Simulation summary

Ga5Co2Sr (Immm, orthorhombic) was studied in DFT (r2SCAN), where its G-modulus equals 42.9 GPa, its elastic modulus (E) equals 105 GPa, its Poisson's coefficient ν equals 0.23, its density equals 6.63 g/cc, its K equals 62.2 GPa and its universal elastic anisotropy (A_U) equals 0.44. V8ZnMg3O16 (C2, monoclinic) was studied in r2SCAN+U, where its G-modulus equals 71.0 GPa, its elastic modulus (E) equals 188 GPa, its Poisson's coefficient ν equals 0.33, its density equals 4.45 g/cc, its K equals 179 GPa and its universal elastic anisotropy (A_U) equals 0.32.